| compound | symmetry | system | method | remark | result |
|---|---|---|---|---|---|
| Ti2NiAs2 | P63/mmc | - | r²SCAN | - | n(As 4p) per atom summed over filled states 3.9; normalized first moment of the occupied As 4p projected density of states about E<sub>F</sub> -4.57 eV |
| Sc<sub>8</sub>P<sub>3</sub>OS<sub>3</sub> | #166 | - | r²SCAN | - | lightness (L*) 62; a* 4; yellowness (b*) -1; CIELAB chroma C* 4 |
| VRhB<sub>3</sub> | #63 | - | r²SCAN | - | elastic shear modulus 173 GPa; tensile modulus 436 GPa; Poisson's ratio ν 0.26; crystal density 7.19 g/cc; bulk modulus B 301 GPa; Ranganathan–Ostoja-Starzewski anisotropy index 0.06 |
| LaMgSi2 | I41/amd | (116) surface, ending in Si over Si and La | r²SCAN | - | WF 3.74 eV |
| OsIrSiP<sub>7</sub> | #4 | - | r²SCAN | - | E<sub>f</sub> -0.51 eV atom⁻¹ |
| DyNiP | P63/mmc | (10-14) surface, ending in NiP over 2 Dy | r²SCAN | - | WF 3.60 eV |
| Y<sub>6</sub>TeO<sub>12</sub> | #148 | N-for-O substitution, site 18f at 0.04 0.18 0.89 | HSE | - | ε(+1/0) − E<sub>v</sub> 1.04 eV; E<sub>c</sub> − ε(+1/0) 3.71 eV; ε(0/-1) − E<sub>v</sub> 2.01 eV; E<sub>c</sub> − ε(0/-1) 2.74 eV |
| CuInSiTe<sub>4</sub> | #82 | - | r²SCAN and r²SCAN+rVV10 | - | ε<sub>inf</sub> 9.78; ionic dielectric constant ε<sub>ion</sub> 2.04; refractive index n 3.13; Δn 0.002; optical reflectivity at photon energies below E<sub>g</sub> 0.266; optical polarizability 38.4 Å³ per formula unit |
| BiTa<sub>7</sub>O<sub>19</sub> | #188 | Ta interstitial, in the growth that favours it most | r²SCAN with HSE06 band edges | further charges may be stable | formation energy for E<sub>F</sub> in the middle of the band gap -0.02 eV |
| Ga<sub>7</sub>Se<sub>10</sub> | #155 | I-for-Se substitution, site 9d at 0.59 0 0 | r²SCAN+rVV10 with HSE06 band edges | further charges may be stable | ZPL energy for hole capture by the -1 charge state 1.86 eV; lattice relaxation energy for hole capture by the -1 charge state 0.72 eV; mean phonon energy of the q → q + 1 hole-capture transition with q = -1 15 meV; lower bound on the Huang–Rhys factor S for hole capture in charge state -1 47.6; classical barrier for nonradiative hole capture in charge state -1 0.45 eV; vertical emission energy for radiative hole capture by the -1 state 1.14 eV |
| BaZn<sub>2</sub>Pb<sub>3</sub>S<sub>6</sub> | #12 | - | MACE-MPA-0+D3(BJ) (machine-learned potential) | - | softest optical mode frequency at q = 0 (negative if unstable) -43.15 cm-1 |
| GaIrS<sub>3</sub> | #11 | - | r²SCAN+rVV10 | - | energy above the hull (EAH) 90 meV per atom; cohesive energy per atom 4.55 eV atom⁻¹; crystal density 5.94 g/cc; formation energy per atom including spin-orbit coupling -0.578 eV atom⁻¹ |
| BiSbSi2O7 | C2 | - | HSE | - | calculated energy band gap 3.35 eV |
| Mn<sub>2</sub>Fe | #139 | - | r²SCAN | - | interband contribution to ε<sub>2</sub> at 3 eV 13; interband contribution to ε<sub>2</sub> at 5 eV 6.8 |
| RuSi | C2/m | - | r²SCAN | - | average volume of ruthenium atoms by Bader partitioning 15.3 Å3; average volume of silicon atoms by Bader partitioning 10.1 Å3 |
| Tl3Cr2USe6 | C2/m | - | r²SCAN+rVV10 | - | calculated energy band gap 0.00 eV |